When Li3Ni(AsO4)(CO3) in P21/m is calculated with r2SCAN+U, the n-type DOS effective mass is 23 m₀, the effective conduction band density of states (300 K) is 2.8e+21 per cm³, the separation between the lowest conduction band and the next one of the same spin is 0.00 eV, the effective mass of a hole (m*h) is 12 m₀, the density of states effective mass of holes is 8.8 m₀ and the effective density of states at the valence band edge at 300 K is 6.6e+20 per cm³.
When Mg2CdZnSe4 in I-42m is calculated with r2SCAN+rVV10, the n-type DOS effective mass is 0.17 m₀, the effective conduction band density of states (300 K) is 1.8e+18 per cm³, the spacing of the two lowest CBs is 1.27 eV, the effective mass of a hole (m*h) is 0.97 m₀, the density of states effective mass of holes is 2.5 m₀ and the effective density of states at the valence band edge at 300 K is 1e+20 per cm³.
When RaSr3Co4O12 in P1 is calculated with r2SCAN+U, the n-type DOS effective mass is 10 m₀, the effective conduction band density of states (300 K) is 8e+20 per cm³, the separation between the lowest conduction band and the next one of the same spin is 0.01 eV, the effective mass of a hole (m*h) is 5.5 m₀, the density of states effective mass of holes is 4.1 m₀ and the effective density of states at the valence band edge at 300 K is 2.1e+20 per cm³.
We ran DFT-r2SCAN on Ba2FeN2 in C2/m and found that its n-type DOS effective mass is 0.68 m₀, its effective conduction band density of states (300 K) is 1.4e+19 per cm³, its separation between the lowest conduction band and the next one of the same spin is 1.08 eV, its effective mass of a hole (m*h) is 1.5 m₀, its density of states effective mass of holes is 2.4 m₀ and its effective density of states at the valence band edge at 300 K is 9.6e+19 per cm³.
When C19H13BrO2 in P21 is calculated with r2SCAN+rVV10, the n-type DOS effective mass is 6.0 m₀, the effective conduction band density of states (300 K) is 3.7e+20 per cm³, the spacing of the two lowest CBs is 0.00 eV, the effective mass of a hole (m*h) is 4.4 m₀, the density of states effective mass of holes is 7.9 m₀ and the effective density of states at the valence band edge at 300 K is 5.6e+20 per cm³.
When triclinic C₂₀H₁₄ClNO₂ in P-1 is calculated with r2SCAN+rVV10, the n-type DOS effective mass is 9.5 m₀, the effective conduction band density of states (300 K) is 7.3e+20 per cm³, the spacing of the two lowest CBs is 0.01 eV, the effective mass of a hole (m*h) is 10 m₀, the density of states effective mass of holes is 7.6 m₀ and the effective density of states at the valence band edge at 300 K is 5.2e+20 per cm³.
We ran DFT-r2SCAN on triclinic Sr₄PtZr₃O₁₂ in P-1 and found that its n-type DOS effective mass is 1.2 m₀, its effective conduction band density of states (300 K) is 3.4e+19 per cm³, its spacing of the two lowest CBs is 0.18 eV, its effective mass of a hole (m*h) is 2.4 m₀, its density of states effective mass of holes is 3.9 m₀ and its effective density of states at the valence band edge at 300 K is 2e+20 per cm³.
We ran DFT-r2SCAN on tetragonal PdSi₃P₄ in I-42m and found that its n-type DOS effective mass is 0.60 m₀, its effective conduction band density of states (300 K) is 1.2e+19 per cm³, its spacing of the two lowest CBs is 0.34 eV, its effective mass of a hole (m*h) is 0.52 m₀, its density of states effective mass of holes is 3.5 m₀ and its effective density of states at the valence band edge at 300 K is 1.7e+20 per cm³.